DFT results

PET-OMat-S (machine-learned potential) run on SrCa2Mg2Ga2 (R-3m, no. 166) finished: formation energy = -0.26 eV per atom
DFT (r2SCAN) run on La3IrPd (P-1, no. 2) finished: formation energy = -0.69 eV per atom
hybrid DFT (HSE06) run on ZrPdGe (P-6m2) finished: formation energy = -0.95 eV per atom
vdW-DF2 run on CuAlSe2 (P42/m, no. 84) finished: formation energy = -0.67 eV per atom
hybrid DFT (HSE06) run on In2GaBP4 (Pmm2, no. 25) finished: formation energy = -0.19 eV per atom
DFT (r2SCAN) run on Ca2AlF7 (Pnma, no. 62) finished: formation energy = -4.09 eV per atom
revPBE run on Ba2InSbSe5 (Cmc21, no. 36) finished: formation energy = -1.15 eV per atom
PET-MAD-S 1.6 (machine-learned potential) run on WVRu6 (P-6m2, no. 187) finished: formation energy = -0.13 eV per atom